Simulation summary

Formula	Space group	Theory	Cell volume V (8 atoms) [Å³]
TaW7	P4/mmm	PET-MAD-S 1.6 (machine-learned potential)	129.3